First-principles data

PbSeO3 in Ama2 | DFT (PBE) | unit cell volume: 337.8 Å³ | number of atoms in the cell: 20 | volume per atom: 16.89 Å³
In2BiSe in C2/m | HSE12s+SOC | unit cell volume (8 atoms): 223.8 Å³ | volume per atom: 27.98 Å³
NiFeNa2As2 in P-4m2, #115 | DFT (r2SCAN) | unit cell volume: 108.8 Å³ | number of formula units Z: 1
MoCo3Si5 in I-4m2 | PET-OMat-S (machine-learned potential) | unit cell volume (Z = 2): 241.2 Å³
BeCuTlSe2 in Cmme, #67 | DFT (r2SCAN) | unit cell volume (20 atoms): 415.4 Å³
silver thioarsenate in Pmn21, #31 | r2SCAN+rVV10 | unit cell volume: 349.0 Å³ | number of atoms in the cell: 16
InAlGaN3 in P3m1, #156 | PET-OMat-S+D3(BJ) (machine-learned potential) | unit cell volume (6 atoms): 60.79 Å³
VTiLi2O4 in P2/m, #10 | r2SCAN+U | unit cell volume (Z = 1): 72.72 Å³